Simulation summary

We ran r2SCAN on Ta2WGa2 [P4/mbm] and found that its B0 is 216 GPa. We ran r2SCAN on padmaite (BiPdSe) and found that its B0 is 87 GPa. We ran r2SCAN on Rh4Al [I4/m] and found that its B0 is 248 GPa. We ran PBEsol on Pb4SnSe2Te3 [R3m] and found that its B0 is 49 GPa. We ran r2SCAN on Sr3Ta6Si4O26 [P-62m] and found that its B0 is 95 GPa. When Zr3MoC4 [R-3m] is calculated with PBEsol, the B0 is 265 GPa. We ran r2SCAN on La2CuAgSi2 [P-6m2] and found that its B0 is 83 GPa. We ran r2SCAN on B2 LuZn and found that its B0 is 75 GPa.